| compound | symmetry | case | lab value | method | result |
|---|---|---|---|---|---|
| silicon carbide | P3m1 | biaxial ε∥ = +1.5%, (0001) plane | unstrained SiC (α (2H), P63mc): density 3.18 g/cm³ (single crystal, whiskers) | PBEsol | lattice constant a 3.127 Å; lattice constant c 7.806 Å; density 3.021 g/cm³; mean distance to the nearest neighbour 1.805 Å; shortest distance from C to its first shell of neighbours 1.611 Å; longest distance from C to its first shell of neighbours 1.911 Å |
| defect chalcopyrite cadmium thiogallate | I-4 | at 6 gigapascals | CdGa2S4 (defect chalcopyrite, I-4) at ambient pressure: a = 5.577, c = 10.08 Å (298 K), density 4.03 g/cm³ | PBEsol | lattice constant a 5.286 Å; lattice constant c 9.910 Å; density 4.559 g/cm³; mean distance to the nearest neighbour 2.278 Å; shortest distance from Ga to its first shell of neighbours 2.245 Å; longest distance from Ga to its first shell of neighbours 2.261 Å |
| wurtzite aluminum nitride | P6_3mc | biaxial ε∥ = +2%, (0001) plane | unstrained AlN (wurtzite, P63mc): a = 3.11, c = 4.98 Å (300 K), density 3.26 g/cm³ (300 K) | PBEsol | lattice constant a 3.183 Å; lattice constant c 4.930 Å; density 3.146 g/cm³; mean distance to the nearest neighbour 1.914 Å; shortest distance from Al to its first shell of neighbours 1.914 Å; longest distance from Al to its first shell of neighbours 1.919 Å |
| Li3Cd | Fm-3m | uniaxial strain ε = +0.75% along [111] | - | PBEsol | lattice constant a 6.574 Å; density 3.115 g/cm³; mean distance to the nearest neighbour 2.841 Å; shortest distance from Li to its first shell of neighbours 2.840 Å; longest distance from Li to its first shell of neighbours 2.866 Å; mean transverse strain -0.174 % |
| Li2EuNdSi3 | Cmcm | - | - | PBE+U | lattice constant a 4.436 Å; lattice constant b 18.76 Å; lattice constant c 6.953 Å |
| WMoC | P3m1 | - | - | PBEsol | lattice constant a 3.031 Å; lattice constant c 4.636 Å; density 13.14 g/cm³; mean distance to the nearest neighbour 2.106 Å |
| hexagonal close-packed rhenium | - | at 2.5 gigapascals | Re (P63/mmc) at ambient pressure: a = 2.76, c = 4.458 Å (293 K), density 21.02 g/cm³ (at STP) | PBEsol | lattice constant a 2.745 Å; lattice constant c 4.433 Å; density 21.38 g/cm³; mean distance to the nearest neighbour 2.725 Å; shortest distance from Re to its first shell of neighbours 2.725 Å; longest distance from Re to its first shell of neighbours 2.745 Å |
| ordered Ge0.25Si0.75 | P-4m2 | biaxial ε∥ = -1.6%, (001) plane | - | r²SCAN | lattice constant a 3.822 Å; lattice constant c 5.549 Å; density 3.214 g/cm³; mean distance to the nearest neighbour 2.354 Å; shortest distance from Si to its first shell of neighbours 2.346 Å; longest distance from Si to its first shell of neighbours 2.378 Å |